First-principles data

- La2MnIr4Ga3 (No. 115): r2SCAN η of the EFG at La 0.85, magnitude of e²qQ/h at the La site 1.69 MHz, highest La NQR frequency 0.334 MHz, principal component of the electric field gradient at the manganese site 1.14 ×10²¹ V/m², η of the EFG at Mn 0.00
- CoPdAu (No. 129): r2SCAN η of the EFG at Co 0.00
- AcOsAl4Si2 (P4/mmm): r2SCAN η of the EFG at Si 0.00
- Sc4CoNi2Rh (R-3m): r2SCAN η of the EFG at Rh 0.00
- HfPtAg (P4/nmm): r2SCAN η of the EFG at Hf 0.00, principal component of the electric field gradient at the silver site -4.08 ×10²¹ V/m², η of the EFG at Ag 0.00
- SrCa5 (Cm): r2SCAN η of the EFG at Sr 0.86
- BaSr2CaPt (P4/mmm): r2SCAN η of the EFG at Ca 0.00, magnitude of e²qQ/h at the Ca site 4.35 MHz, highest Ca NQR frequency 0.933 MHz
- WPt6Ag (No. 123): r2SCAN η of the EFG at W 0.00, principal component of the electric field gradient at the silver site 4.19 ×10²¹ V/m², η of the EFG at Ag 0.00
- SmAu2Si2 (No. 139): r2SCAN η of the EFG at Si 0.00
- EuPtSi (No. 198): r2SCAN η of the EFG at Eu 0.00, principal component of the electric field gradient at the silicon site 3.59 ×10²¹ V/m², η of the EFG at Si 0.00
- LaIrPtGa2 (No. 129): r2SCAN η of the EFG at La 0.00
- ordered YAuGe0.5Si0.5 (No. 156): r2SCAN η of the EFG at Ge 0.00, principal component of the electric field gradient at the silicon site 0.29 ×10²¹ V/m², η of the EFG at Si 0.00
- NbPdAu (Pnma): r2SCAN η of the EFG at Nb 0.92, magnitude of e²qQ/h at the Nb site 7.78 MHz, highest Nb NQR frequency 1.20 MHz, principal component of the electric field gradient at the palladium site -3.02 ×10²¹ V/m², η of the EFG at Pd 0.23
- VMoPt2 (No. 123): r2SCAN η of the EFG at V 0.00, η of the EFG at Mo 0.00
- K2MnCl6 (Fm-3m): r2SCAN+U η of the EFG at Cl 0.00, magnitude of e²qQ/h at the Cl site 37.9 MHz, highest Cl NQR frequency 18.9 MHz
- NaLiTeCl6 (No. 163): r2SCAN+rVV10 η of the EFG at Te 0.00, principal component of the electric field gradient at the chlorine site 16.5 ×10²¹ V/m², η of the EFG at Cl 0.28, magnitude of e²qQ/h at the Cl site 32.6 MHz, highest Cl NQR frequency 16.5 MHz